DFT results

Crystal; Space group; Functional; Result
U2In3Sn3; Pmmm; r2SCAN; "unit-cell volume 202.1 Å³; number of atoms in the cell 8"
In3As2P; Cmc21; r2SCAN; "volume of the conventional unit cell 660.8 Å³; number of atoms in the cell 24"
PbPd6ScGe; P-6; SCAN+rVV10; unit cell volume (Z = 1) 146.0 Å³
FeB2O4; C2/c; PBE+U; "cell volume 234.4 Å³; number of atoms in the cell 28"